{"compound": "Xe", "space_group": "Im-3m", "method": "HSE06+D3", "energy with respect to the hexagonal close-packed structure [meV atom⁻¹]": 4.52}